Simulation summary

| compound | symmetry | method | result |
|---|---|---|---|
| CsPbHfF₇ | C2/c | GGA-PBE | volume of the conventional unit cell (40 atoms) 713.6 Å³; volume per atom 17.84 Å³ |
| Hg2Zn2S3Te | R3m | r²SCAN | volume of the conventional unit cell (hexagonal axes) 593.7 Å³; number of formula units Z 3 |
| GeSi3O8 | P2/m | rev-vdW-DF2 | volume of the conventional unit cell (12 atoms) 100.0 Å³; volume per atom 8.334 Å³ |
| Cs4Ni3RhO8 | Amm2 | r²SCAN | volume of the conventional unit cell (Z = 2) 715.5 Å³ |